Computed values

Within HSE06, Be<sub>2</sub>CuCsF<sub>8</sub> (space group R-3) is found to have a computed minimum direct energy gap of 3.25 eV.